Calculated properties

With r²SCAN, we obtain for Ti4O3NF4 (P4/mmm, tetragonal) a magnetic moment of 0.00 μB per formula unit.
Calculations on YCu2Br6 (C2/c, monoclinic) with r²SCAN+U+rVV10 yield a magnetic moment of 0.00 μB per formula unit.